orthorhombic Fe2OBr2 (space group Fddd) by r²SCAN+U → nearest neighbours (Fe–O) 2.06 Å, nearest neighbours (Fe–Br) 2.60 Å
rhombohedral Zr2CBi (space group R-3m) by r2SCAN → nearest neighbours (Zr–C) 2.33 Å, nearest neighbours (Zr–Bi) 3.17 Å